| crystal | space group | functional | result |
|---|---|---|---|
| pyrochlore lanthanum hafnium oxide | - | DFT-r2SCAN | volume of the conventional unit cell 1250 Å³; number of formula units Z 8; volume per atom 14.21 Å³ |
| Cu2Al2Si3P7 | C2 | DFT-r2SCAN | volume of the conventional unit cell 518.6 Å³; number of formula units Z 2; volume per atom 18.52 Å³ |
| rock-salt InP | Fm-3m | DFT-r2SCAN | volume of the conventional unit cell (Z = 4) 166.0 Å³ |
| SrLaNi2N2 | P-4m2 | DFT-r2SCAN | volume of the conventional unit cell 99.62 Å³; number of atoms in the cell 6 |
| Zn3TeSe2 | Cc | HSEsol | volume of the conventional unit cell (Z = 4) 578.6 Å³ |
| BiSbSSe2 | P3m1 | r2SCAN+rVV10 | volume of the conventional unit cell 137.6 Å³; number of atoms in the cell 5 |
| wurtzite GaP | P63mc | rVV10 | volume of the conventional unit cell 83.94 Å³; number of formula units Z 2 |
| TiN3 | P4/mmm | DFT-r2SCAN | volume of the conventional unit cell (Z = 1) 44.64 Å³; volume per atom 11.16 Å³ |
| Ni5ZnAl4 | P4/mmm | DFT-r2SCAN | volume of the conventional unit cell 117.0 Å³; number of atoms in the cell 10 |
| SrPdZn2Ga | Imm2 | DFT-r2SCAN | volume of the conventional unit cell 200.5 Å³; number of atoms in the cell 10 |
| hafnium(IV) telluride | I4/mmm | rVV10 | volume of the conventional unit cell 326.4 Å³; number of formula units Z 4; volume per atom 27.20 Å³ |
| CaAlC3 | P6/mmm | r2SCAN+rVV10 | volume of the conventional unit cell (10 atoms) 142.3 Å³ |
| Hf4VC5 | I4/mmm | DFT-PBEsol | volume of the conventional unit cell 231.8 Å³; number of formula units Z 2 |
| V4InGeN2 | P-6m2 | DFT-PBEsol | volume of the conventional unit cell (8 atoms) 96.51 Å³ |
| Hf2AuCuSi4 | P-4m2 | PET-MAD-S 1.6 (machine-learned potential) | volume of the conventional unit cell (Z = 1) 127.0 Å³ |
| K4PtTe2 | R-3m | r2SCAN+rVV10 | volume of the conventional unit cell (hexagonal axes) 801.6 Å³; number of formula units Z 3 |
| B1 zirconium monocarbide | - | revPBE | volume of the conventional unit cell (Z = 4) 105.7 Å³; volume per atom 13.21 Å³ |
| marcasite-type OsP2 | Pnnm | SevenNet-l3i5 (machine-learned potential) | volume of the conventional unit cell 89.69 Å³; number of formula units Z 2 |
| SrZnOTe | P63mc | DFT-r2SCAN | volume of the conventional unit cell (Z = 2) 187.7 Å³; volume per atom 23.46 Å³ |
| lanthanum trialuminide | Pmmn | DFT-PBEsol | volume of the conventional unit cell (8 atoms) 172.2 Å³ |
| RbMg4SbBi2 | P4/mmm | SevenNet-l3i5 (machine-learned potential) | volume of the conventional unit cell 260.8 Å³; number of formula units Z 1 |
| CuSn4 | P4/nbm | PET-OMat-S (machine-learned potential) | volume of the conventional unit cell (Z = 2) 244.9 Å³ |
| ZnIn2GeAs4 | I-42m | DFT-HSE06 | volume of the conventional unit cell (16 atoms) 407.1 Å³ |
| Ti2Pd9Ag | P4/mmm | DFT-r2SCAN | volume of the conventional unit cell (Z = 1) 180.2 Å³ |